Computed values

Sr₈Cu₃In₄N₅ (space group No. 71); r2SCAN+rVV10; cell volume 882.8 Å³; number of atoms in the cell 40; volume per atom 22.07 Å³